DFT results

Calculations on NaSn2 (space group #12) with r²SCAN yield a unit cell volume (Z = 16) of 1418 Å³.
With GGA-PBE, we obtain for Al3Cr12Hf (space group #123) a unit cell volume of 215.4 Å³ and a number of atoms in the cell of 16.
Calculations on FeO8Os2 (space group #147) with r2SCAN+rVV10 yield a unit cell volume (Z = 1) of 160.3 Å³.
Calculations on Ge2LiNb2OZr2 (space group #129) with GGA-PBEsol yield a unit cell volume (16 atoms) of 265.8 Å³.
Calculations on LiCd2InSe4 (space group Cm) with r2SCAN+rVV10 yield a unit cell volume (Z = 2) of 434.2 Å³ and a volume per atom of 27.14 Å³.
Calculations on WZ InP with r²SCAN yield a unit cell volume (Z = 2) of 102.9 Å³.
With r2SCAN+rVV10, we obtain for AgBaCl5Cs2 (space group #36) a unit cell volume (36 atoms) of 1209 Å³ and a volume per atom of 33.59 Å³.
With MACE-MPA-0 (machine-learned potential), we obtain for Mn2FeO3 (space group P2/m) a unit cell volume of 137.7 Å³ and a number of formula units Z of 2.
With r²SCAN, we obtain for Ca5Mn2Sn2Te3 (space group #139) a unit cell volume of 695.3 Å³, a number of atoms in the cell of 24 and a volume per atom of 28.97 Å³.
With r²SCAN, we obtain for In2TeS (space group Fmmm) a unit cell volume of 965.7 Å³ and a number of formula units Z of 8.
Calculations on B2F3H7P2 (space group #1) with r2SCAN+rVV10 yield a unit cell volume (14 atoms) of 156.4 Å³ and a volume per atom of 11.17 Å³.
Calculations on KRbS4Sb2 (space group #5) with r²SCAN yield a unit cell volume of 505.1 Å³ and a number of formula units Z of 2.